Sr12Au6In [Im-3, No. 204] by DFT-r2SCAN → real part ε_1 of the complex permittivity for 633 nm light -4.0, imaginary permittivity ε″ at 633 nm 12
TiRu5 [Cmmm, No. 65] by PET-OMat-S (machine-learned potential) → softest optical mode frequency at q = 0 (negative if unstable) 93.45 cm^-1